First-principles data

Within MACE-MPA-0 (machine-learned potential), Al4Sb3Se (Cmmm) is found to have a unit-cell volume of 359.5 Å³, a number of formula units Z of 2 and a volume per atom of 22.47 Å³.
Within SevenNet-l3i5 (machine-learned potential), Sn2Cd2SSe3 (R3m) is found to have a unit-cell volume (hexagonal axes) of 599.9 Å³ and a number of atoms in the cell of 24.
ZrPd12In3 (P4/mmm) was studied in r2SCAN, where its unit-cell volume equals 256.0 Å³ and its number of atoms in the cell equals 16.
Mg3Y2Co2 (P2/m) was studied in SevenNet-l3i5 (machine-learned potential), where its unit-cell volume equals 153.2 Å³ and its number of formula units Z equals 1.
Within N12, NaTiAlTaO6 (R3) is found to have a unit-cell volume (hexagonal axes, 30 atoms) of 339.6 Å³.
Within PBE, In6SbAs2P3 (P31m) is found to have a unit-cell volume of 348.5 Å³ and a number of formula units Z of 1.
Within LDA, BaSrTaNbO6 (F-43m) is found to have a unit-cell volume of 525.6 Å³, a number of atoms in the cell of 40 and a volume per atom of 13.14 Å³.
Within N12, Zr2CuAl2 (P4/mbm) is found to have a unit-cell volume (10 atoms) of 180.6 Å³.
hydrophilite (CaCl2) was studied in r²SCAN+D4, where its unit-cell volume (6 atoms) equals 165.7 Å³.
Within r2SCAN, ZnInGaS4 (I-4) is found to have a unit-cell volume (Z = 2) of 319.1 Å³.
Within r2SCAN, SnSi3 (P-4m2) is found to have a unit-cell volume of 93.71 Å³ and a number of formula units Z of 1.
Co2HfGe2 (I4/mmm) was studied in HSE06, where its unit-cell volume equals 140.8 Å³ and its number of atoms in the cell equals 10.
CuGaZn (P4/nmm) was studied in optB86b-vdW, where its unit-cell volume equals 95.23 Å³ and its number of formula units Z equals 2.
Ba2BiIrO6 (R-3) was studied in r²SCAN+rVV10, where its unit-cell volume (hexagonal axes, 30 atoms) equals 453.3 Å³.
KNaSrCaBr6 (R3) was studied in r2SCAN, where its unit-cell volume (hexagonal axes) equals 1047 Å³ and its number of formula units Z equals 3.
Within r²SCAN+D3(BJ), CuH4WNTe4 (I-4) is found to have a unit-cell volume (22 atoms) of 454.0 Å³.